formula & space group & method & result \\
\hline
BiGaTe3 & P21/m & r2SCAN+rVV10 & mean Bader charge (Bi) 0.80 e; mean Bader charge (Ga) 0.70 e; mean Bader charge (Te) -0.50 e \\
Ruddlesden–Popper NaPrTiO4 & - & DFT (r2SCAN) & mean Bader charge (Na) 0.89 e; mean Bader charge (Pr) 2.19 e; mean Bader charge (Ti) 2.27 e; mean Bader charge (O) -1.34 e \\
KNa2ScBr6 & R3 & r2SCAN+rVV10 & mean Bader charge (K) 0.84 e; mean Bader charge (Na) 0.88 e; mean Bader charge (Sc) 1.95 e; mean Bader charge (Br) -0.76 e \\
TbZnSn2 & P4/nmm & DFT (r2SCAN) & mean Bader charge (Tb) 1.42 e; mean Bader charge (Zn) -0.18 e; mean Bader charge (Sn) -0.62 e \\
CsAgMnCl6 & P312 & r2SCAN+U+rVV10 & mean Bader charge (Cs) 0.90 e; mean Bader charge (Ag) 0.94 e; mean Bader charge (Mn) 1.52 e; mean Bader charge (Cl) -0.56 e \\
Y2Pd3Au2 & C2/m & DFT (r2SCAN) & mean Bader charge (Y) 1.76 e; mean Bader charge (Pd) -0.58 e; mean Bader charge (Au) -0.89 e \\
Tl2F3 & C2/m & DFT (r2SCAN) & mean Bader charge (Tl) 1.12 e; mean Bader charge (F) -0.75 e \\
LiBaCrF6 & P21/c & r2SCAN+U & mean Bader charge (Li) 0.91 e; mean Bader charge (Ba) 1.77 e; mean Bader charge (Cr) 2.05 e; mean Bader charge (F) -0.79 e \\
V11W2 & R-3m & DFT (r2SCAN) & mean Bader charge (V) 0.12 e; mean Bader charge (W) -0.67 e \\
Pd8PtAl2 & C2/m & DFT (r2SCAN) & mean Bader charge (Pd) -0.36 e; mean Bader charge (Pt) -0.87 e; mean Bader charge (Al) 1.87 e \\
ScMgSb & P4/nmm & DFT (r2SCAN) & mean Bader charge (Sc) 1.21 e; mean Bader charge (Mg) 1.16 e; mean Bader charge (Sb) -2.36 e \\
CeCo3B2 & P6/mmm & DFT (r2SCAN) & mean Bader charge (Ce) 1.27 e; mean Bader charge (Co) -0.10 e; mean Bader charge (B) -0.49 e \\
Ca2ZnBi2 & Ibam & r2SCAN+rVV10 & mean Bader charge (Ca) 1.40 e; mean Bader charge (Zn) 0.01 e; mean Bader charge (Bi) -1.41 e \\
Rb2PbCeS4 & P2/m & r2SCAN+rVV10 & mean Bader charge (Rb) 0.80 e; mean Bader charge (Pb) 1.06 e; mean Bader charge (Ce) 1.97 e; mean Bader charge (S) -1.16 e \\
La7Ag & Fm-3m & DFT (r2SCAN) & mean Bader charge (La) 0.21 e; mean Bader charge (Ag) -1.45 e \\
Pd8Cu2Au3 & P2/m & DFT (r2SCAN) & mean Bader charge (Pd) -0.02 e; mean Bader charge (Cu) 0.23 e; mean Bader charge (Au) -0.09 e \\